Simulation summary

DFT-r2SCAN predicts that LiScTiO4 (space group P4122) has a cell volume V of 315.0 Å³, a number of atoms in the cell of 28 and a volume per atom of 11.25 Å³.

DFT-r2SCAN predicts that C54 RuAl₂ has a unit-cell volume (24 atoms) of 329.8 Å³.